DFT results

compound & space group & case & theory & remark & result & experiment \\
\hline
Pt5Cu4Zn & P4/mmm & - & DFT-r2SCAN & - & plasma frequency 6.63 eV; rms Fermi velocity 6.60 ×10⁵ m/s; resistivity times mean free path 8.33 ×10⁻¹⁶ Ω m²; lowest plasma frequency 5.77 eV; highest plasma frequency 7.02 eV; resistivity times mean free path along best axis 7.07 ×10⁻¹⁶ Ω m² & - \\
TaCr3S8 & R-3m & - & DFT-r2SCAN & has imaginary modes; without LO-TO splitting & highest zone-center phonon frequency 385 cm⁻¹ & - \\
In2TbPmTe4 & P2/m & - & r²SCAN+rVV10 & - & absorption of a small sphere in water (400 to 700 nm) 4.5 μm²/μm³; absorption of a small sphere in water (700 to 1350 nm) 0.40 μm²/μm³ & - \\
Sc2S3 & Fddd & self-trapped electron & DFT-r2SCAN & no self-trapped carrier was found & trapping energy 0.00 eV & - \\
alpha-quartz GeO2 & P3121 & Si on Ge's site & DFT-HSE06 & - & net spin moment (charge 0) 0 μB & - \\
GaAl6ScAs8 & P3m1 & - & DFT-PBEsol & - & calculated band gap 1.0 eV & - \\
SnPdAg2 & P4/mmm & - & DFT-PBEsol & doubtful: the cell and its end members may not have kept one structure & energy of mixing from Pd3Sn and Ag3Sn in the Pm-3m structure -0.828 meV/atom & - \\
Au2CuMg8 & C2/m & - & DFT-r2SCAN & - & volume 19 Å³ per atom & - \\
NbK2SbO6 & Fm-3m & - & DFT-HSE06 & - & calculated band gap 4.0 eV & - \\
Ti2RhAl3 & P63/mmc & - & DFT-r2SCAN & - & volume 15 Å³ per atom & - \\
SrCa6Ag2 & C2/m & - & DFT-r2SCAN & - & daylight through a 10 nm film 61 %; width of hyperbolic range 0.00 eV; mean interband ε2 from 800 to 2500 nm 27 & - \\
Ag2YF6 & Immm & - & DFT-HSE06 & - & sizes of the largest moments within atomic spheres (Ag) 0.35 μB & - \\
InHg2AgS4 & Cm & - & PET-MAD-S 1.6 (machine-learned potential) & - & lowest optical phonon at the zone centre (negative if imaginary) 15.05 cm⁻¹ & - \\
GaAlNi3W & P4mm & - & DFT-r2SCAN & - & formation energy -0.3 eV per atom & - \\
MgCsP & P4/nmm & temperature: 300 & Boltzmann equation in PET-MAD, on a structure that the potential relaxed and DFT didn't & - & share of the lattice thermal conductivity that is tunnelling between modes at 300 K by the Boltzmann equation in a learned potential 1.97 %; share of the heat-carrying phonons' scattering that is by four-phonon collisions at 300 K by the Boltzmann equation in a learned potential 13.3 %; free path beyond which half of the heat is carried at 300 K by the Boltzmann equation in a learned potential 17.7 nm; lattice thermal conductivity along a at 300 K by the Boltzmann equation in a learned potential 4.63 W/(m K); lattice thermal conductivity along b at 300 K by the Boltzmann equation in a learned potential 4.63 W/(m K); lattice thermal conductivity along c at 300 K by the Boltzmann equation in a learned potential 1.20 W/(m K) & - \\
ZrAs2O6F2 & P-3m1 & at 2 GPa & rVV10 & doubtful: it relaxed to a cell whose proportions differ from the given one's by over 8% & calculated band gap 3.3 eV & - \\
MnSrLi3N3 & R-3 & (10-14) slab, Li (out of LiN) termination above N (out of LiN) and Li & DFT-r2SCAN & - & surface energy 1.0 J/m² & - \\
CuGeAsS & R3m & (01-12) slab, Cu termination above Ge & DFT-r2SCAN & - & work function 5.1 eV & - \\
stannite-type SnHgCu2Se4 & - & - & r²SCAN, harmonic & - & lowest optical phonon at Γ (negative if imaginary) by r2SCAN 36 cm⁻¹; highest phonon at Γ without the LO shift by r2SCAN 229 cm⁻¹; lowest phonon among the waves that double the cell (negative if imaginary) by r2SCAN 28 cm⁻¹; most imaginary phonon (negative, or 0 if there is none) by r2SCAN 0 cm⁻¹; top of the phonon spectrum by r2SCAN 234 cm⁻¹; mean phonon frequency by r2SCAN 127 cm⁻¹ & - \\
Sr2CuO3 & Immm & - & DFT-r2SCAN & - & net magnetic moment 0.0 μB per atom & - \\
3R-cuprous ferrite & - & - & r²SCAN+U+rVV10 & - & density 5.54 g/cm³; energy above competing phases 10 meV/atom & density = 5.52 g/cm³ (delafossite, calculated from cell of artificial material, X-ray density) \\
Th2N3H & P3m1 & - & r²SCAN shifted to the HSE06 gap & - & refractive index at long wavelengths 2.61; electronic permittivity 6.80; refractive index at 589 nm 2.75; birefringence at long wavelengths 0.018; birefringence at 589 nm 0.022; onset of direct absorption at 1 per μm 3.26 eV & - \\
HfNi2K2Se4 & P-1 & - & r²SCAN shifted to the HSE06 gap & - & calculated onset above band gap 0.25 eV; onset of direct absorption at 10 per μm 1.08 eV; direct absorption at 589 nm 10 per μm; efficiency of an ideal solar cell 0.5 μm thick by direct absorption 21.7 % & - \\
NiCo2MnN & P4/mmm & - & DFT-r2SCAN & - & nearest neighbours (Co–N) 1.85 Å; nearest neighbours (Mn–N) 1.95 Å; nearest neighbours (Mn–Ni) 2.61 Å & - \\
MnTiSi2 & Pbam & - & DFT-r2SCAN & - & mean Bader basin volume (Ti) 9.9 Å³; mean Bader basin volume (Mn) 11.6 Å³; mean Bader basin volume (Si) 15.6 Å³ & - \\
RuGd2O6 & C2/c & - & DFT-r2SCAN & - & bulk over shear modulus 2.46; longitudinal sound speed 5.19 km/s; transverse sound speed 2.66 km/s; mean sound speed 2.98 km/s; Debye temperature 377 K; minimum lattice thermal conductivity 1.1 W/(m K) & - \\
SnRh2Ba & P63/mmc & - & DFT-r2SCAN & - & field gradient Vzz (Ba) -17.5 ×10²¹ V/m²; field gradient's asymmetry (Ba) 0.00; quadrupole coupling size (Ba) 99.9 MHz; highest NQR line (Ba) 49.9 MHz; field gradient Vzz (Rh) 5.32 ×10²¹ V/m²; field gradient's asymmetry (Rh) 0.00 & - \\
YSrSb & I4/mmm & - & r²SCAN+rVV10 & - & log moment slope with log volume -1.07; hydrostatic bulk modulus 41.8 GPa & - \\
Ga5Re & Cmce & - & DFT-r2SCAN & - & volume 18 Å³ per atom & - \\
Ni4TmB & P6/mmm & - & DFT-r2SCAN & - & interband ε2 (3 eV) 11; interband ε2 (5 eV) 8.1 & - \\
TaInBa4O8 & Cmmm & CB electrons & r²SCAN+SOC & - & Seebeck coefficient at 900 K (doping 1e+18 per cm³) -660 μV/K; Seebeck coefficient at 900 K (doping 1e+19 per cm³) -463 μV/K; Seebeck coefficient at 900 K (doping 1e+20 per cm³) -274 μV/K; Seebeck coefficient at 900 K (doping 1e+21 per cm³) -114 μV/K & - \\
SnNiZnO4 & Imma & - & r²SCAN+U shifted to the HSE06 gap & - & refractive index at long wavelengths 1.96; electronic permittivity 3.84; refractive index at 589 nm 2.00; birefringence at long wavelengths 0.038; birefringence at 589 nm 0.038; onset of direct absorption at 1 per μm 3.86 eV & - \\